Li5GaS4 in P21/m, electrons; r2SCAN+SOC; thermopower at 900 K for a doping level of 1e+18 cm⁻³: -599 μV K⁻¹; thermopower at 900 K for a doping level of 1e+19 cm⁻³: -402 μV K⁻¹; thermopower at 900 K for a doping level of 1e+20 cm⁻³: -219 μV K⁻¹; thermopower at 900 K for a doping level of 1e+21 cm⁻³: -92 μV K⁻¹